{"compound": "TaCuAgLiTe4", "space_group": "P222", "method": "PBEsol", "transverse acoustic velocity v_T in polycrystalline form [km s⁻¹]": 1.143, "Debye characteristic temperature from elastic data [K]": 122.7}
{"compound": "Be2TeO", "space_group": "Cm", "method": "PBEsol", "transverse acoustic velocity v_T in polycrystalline form [km s⁻¹]": 2.531, "Debye characteristic temperature from elastic data [K]": 331.1}